Calculated properties

## NiBiY2O6 in Fmmm, orthorhombic
r2SCAN+U+rVV10 results
cell volume V (Z = 8): 1018 Å³

## Ga2Au2CaLa in C2/m, monoclinic
SevenNet-0 (machine-learned potential) results
cell volume V (12 atoms): 279.5 Å³

## InTe in Fm-3m
r2SCAN results
cell volume V (8 atoms): 241.6 Å³

## WMoS4 in R3m
optB88-vdW results
cell volume V (hexagonal axes): 329.3 Å³
number of formula units Z: 3
volume per atom: 18.30 Å³

## TiZrPb2O6 in P4/mmm, tetragonal
AM05 results
cell volume V (10 atoms): 133.2 Å³

## NaTmTl2 in Fm-3m
r2SCAN results
cell volume V (16 atoms): 409.0 Å³
volume per atom: 25.56 Å³

## C6H5IN2 in P-1, triclinic
HSE06+D3(BJ) results
cell volume V (28 atoms): 371.6 Å³
volume per atom: 13.27 Å³

## In3AuAs4 in I-42m
PBEsol results
cell volume V (Z = 2): 433.6 Å³
volume per atom: 27.10 Å³

## Zn7S3Te4 in Imm2, orthorhombic
r2SCAN results
cell volume V (Z = 2): 684.1 Å³

## Ti5MoZn4 in P4/mmm
PBEsol results
cell volume V: 150.7 Å³
number of atoms in the cell: 10
volume per atom: 15.07 Å³

## CaYPdCu in P4/nmm
r2SCAN results
cell volume V: 173.8 Å³
number of formula units Z: 2

## brookite (TiO2)
rigid-ion Morse (force field) results
cell volume V (24 atoms): 259.4 Å³
volume per atom: 10.81 Å³

## Sn4CdCu3La2 in P-4m2, tetragonal
r2SCAN results
cell volume V: 226.4 Å³
number of atoms in the cell: 10

## KCmGeSe4 in P21
r2SCAN+rVV10 results
cell volume V: 399.7 Å³
number of atoms in the cell: 14

## AlB7N8 in Imm2, orthorhombic
PBE+D3(BJ) results
cell volume V (32 atoms): 310.6 Å³
volume per atom: 9.707 Å³

## SrCO3 in Pnma, orthorhombic
PBE results
cell volume V (Z = 4): 297.4 Å³